{"formula": "ScNa2RbBr6", "sg": "R3, #146", "xc": "r2SCAN+rVV10 shifted to the HSE06 gap", "ordinary refractive index at 589 nm": 1.78, "RI at 589 nm (along c)": 1.79}
{"formula": "Sn3Ge", "sg": "P-4m2", "xc": "r²SCAN", "Sn 5s PDOS at EF (states/eV/Sn atom)": 0.005, "Sn 5p PDOS at EF (states/eV/Sn atom)": 0.036, "Ge 4s PDOS at EF (states/eV/Ge atom)": 0.011, "Ge 4p PDOS at EF (states/eV/Ge atom)": 0.034}